compound & space group & method & remark & result \\
\hline
CoCsS$_{2}$ & C2/c & r2SCAN meta-GGA & - & magnetic moment per formula unit 0.55 μB \\
Mg$_{2}$Zr$_{2}$WO$_{12}$B$_{2}$ & C2 & r2SCAN meta-GGA & - & total magnetic moment 0.00 μB per formula unit \\
InNb$_{2}$N & P6$_{3}$/mmc & r2SCAN meta-GGA & - & total spin moment per formula unit 0.00 μB \\
Al$_{3}$Ir$_{2}$Mn & P4/mmm & r²SCAN+SOC & other calculations of this phase find no net moment & magnetic moment per formula unit 2.20 μB \\
SrMnTeO6 & P312 & r²SCAN+rVV10 & other calculations of this phase find no net moment & net magnetic moment 3.00 μB per formula unit \\
NiPt2Rh & P4/mmm & HSE06 hybrid DFT & - & net moment m per formula unit 1.45 Bohr magnetons \\
MoTi$_{2}$HfO$_{8}$ & Imm2 & WC & another spin order may be lower & net magnetic moment 2.00 μB per formula unit \\
NiCo$_{7}$Fe$_{8}$ & P4/mmm & r2SCAN meta-GGA & - & total magnetic moment per formula unit 37.52 μB \\
GeSiB$_{23}$As$_{23}$ & Cm & r²SCAN+rVV10 & - & net magnetic moment 0.00 μB/formula unit \\
Pb$_{5}$Sr$_{3}$TeBr$_{14}$ & P2$_{1}$/m & HSE06+D3 & - & net moment 0.00 μB/formula unit \\
Mn$_{2}$SeI$_{2}$ & I$\bar{4}$m2 & r2SCAN meta-GGA & - & total magnetic moment 0.00 μB/formula unit \\
Ra2CrF6 & Cmce & r²SCAN+U & - & magnetic moment 4.00 μB per formula unit \\
CdHgAs$_{2}$P$_{2}$ & C2 & r²SCAN+rVV10 & - & total spin moment 0.00 μB per formula unit \\
Au$_{2}$Cd$_{5}$I$_{10}$Br$_{2}$ & C2 & GGA-PBE & - & net moment m per formula unit 0.00 Bohr magnetons \\
Co$_{5}$Cu$_{3}$Sr$_{7}$BaO$_{24}$ & Cm & r²SCAN+U & - & net moment per formula unit 15.36 μB \\
Zr$_{3}$Ba$_{8}$O$_{14}$ & P2/c & r2SCAN meta-GGA & - & total spin moment 0.00 μB per formula unit \\
Fe$_{12}$Mn$_{17}$ & I$\bar{4}$3m & r2SCAN meta-GGA & - & total spin moment 5.97 μB per formula unit \\
TiAl2GaO6 & R3 & WC & another spin order may be lower & total spin moment 1.0 μB per formula unit \\
MoSeS & P$\bar{3}$m1 & r²SCAN+rVV10 & - & magnetic moment 0.00 μB/formula unit \\
NbTi$_{2}$B$_{6}$ & C2/m & r2SCAN meta-GGA & - & total magnetic moment 0.00 μB/formula unit \\
MgNd$_{3}$ & Fm$\bar{3}$m & GGA-PBE & 4f moments left out & net magnetic moment 0.00 μB per formula unit \\
MnC18N5H16O4 & P-1 & HSE06 hybrid DFT & other calculations of this phase find no net moment & magnetic moment 4.00 μB per formula unit \\
Nb$_{7}$Ge & P4/mmm & r2SCAN meta-GGA & - & net magnetic moment 0.00 μB per formula unit \\
Ni$_{2}$CoPt & R3m & GGA-PBEsol & another spin order may be lower & net magnetic moment 3.39 μB per formula unit \\